Compound; Space group; Case; Method; Work function [eV]
rutile NbO2; P42/mnm; (001) surface, ending in half a plane of NbO2 over NbO2; r²SCAN; 3.35
YPdIn; P-62m; (11-20) surface, ending in In over 2 Y; r²SCAN; 3.41
BaNbRhAs2; I-4m2; (101) surface, ending in As over Rh; r²SCAN; 4.24
Pt7Rh3; -; (100)-cut slab, thickness ≈ 14 Å, indexed as {110} in the underlying cubic cell, Au substituted for the outermost Pt; PBEsol; 4.96
RuNdAsO; P4/nmm; (100) slab, terminated by RuNdAsO over RuNdAsO; r²SCAN; 3.81
Ga2ZnIrSc4; R-3m; (11-20) slab, terminated by Ga2ZnIrSc4 over Ga2ZnIrSc4; r²SCAN; 3.94
Ag3La2Ca; P4/mmm; (103) slab, terminated by Ag3La2Ca over Ag3La2Ca; r²SCAN; 2.89
Hf4O; Cmce; (021) slab; r²SCAN; 3.34
Zr6ON2; Pnnm; (001) slab; r²SCAN; 3.04
MoV6; R-3; (14-50) slab; r²SCAN; 4.79
NiSnTe; Pmn21; (011) surface, ending in half a plane of Te over Sn; r²SCAN; 4.39
NbS2; P-6m2; 2D slab, 1-layer; v2-sregTM; 6.19
Sn4Ir; P3_121; (10-10) slab, terminated by Sn over Sn and IrSn2; r²SCAN; 4.31
IrAl2O6; P4_2/mnm; (100) slab, terminated by O (out of 3 O) over 2 O (out of 3 O) and Al2Ir; r²SCAN; 6.87
AlIr4Sr2Si3; P-4m2; (001) slab, terminated by half a plane of Sr over Ir; r²SCAN; 2.47
Pd2Ca2Ge; Fdd2; (010) slab, terminated by Ge over Ca; r²SCAN; 3.66